Calculated properties

V2CoB5 (space group Cmcm)
functional: DFT-r2SCAN
net magnetic moment μ: 0.00 Bohr magnetons per atom

ZrOS (space group R-3m)
functional: DFT-r2SCAN
net magnetic moment μ: 0.00 Bohr magnetons per atom